Calculated properties

r²SCAN gives V$_4$GaAl (#123) a unit cell volume (6 atoms) of 84.24 Å³. r²SCAN gives Ga6Al2In4As3Sb9 (Cm) a unit cell volume (48 atoms) of 1406 Å³. r²SCAN predicts that Fe$_2$PdPt (#123) has a unit cell volume of 55.20 Å³, a number of formula units Z of 1 and a volume per atom of 13.80 Å³. SevenNet-0 (machine-learned potential) predicts that RbYO$_2$ (#166) has a unit cell volume (hexagonal axes, Z = 3) of 211.3 Å³. PET-MAD-S 1.6 (machine-learned potential) gives NaAgTe (#216) a unit cell volume (12 atoms) of 325.6 Å³. PET-MAD-S 1.6 (machine-learned potential) gives ZnGa2Po2Te2 (C2) a unit cell volume of 444.4 Å³ and a number of atoms in the cell of 14. HSE predicts that ZrTiSb$_2$O (#12) has a unit cell volume of 428.8 Å³ and a number of atoms in the cell of 20. GGA-PBEsol gives Ta2VWC3 (Cm) a unit cell volume of 160.0 Å³ and a number of atoms in the cell of 14. r²SCAN gives Hg$_3$S$_2$Se (#119) a unit cell volume (12 atoms) of 327.7 Å³. r²SCAN gives NaIn$_2$ (#227) a unit cell volume of 654.2 Å³, a number of atoms in the cell of 24 and a volume per atom of 27.26 Å³. PET-OMat-S (machine-learned potential) gives La$_2$CoCuSb$_4$ (#115) a unit cell volume (Z = 1) of 198.0 Å³ and a volume per atom of 24.75 Å³. GGA-PBEsol predicts that Pt$_2$Bi$_3$Sb (#148) has a unit cell volume (hexagonal axes, 36 atoms) of 885.0 Å³ and a volume per atom of 24.58 Å³. r²SCAN predicts that AuPd$_2$InSn$_2$ (#164) has a unit cell volume of 121.2 Å³ and a number of atoms in the cell of 6. GGA-PBEsol predicts that cubic Rb$_2$SnBr$_6$ has a unit cell volume (Z = 4) of 1200 Å³. r2SCAN+U+rVV10 gives Na$_2$CuHgCl$_6$ (#1) a unit cell volume (10 atoms) of 237.0 Å³. r²SCAN predicts that BaAgGe$_3$ (#107) has a unit cell volume (Z = 2) of 230.7 Å³.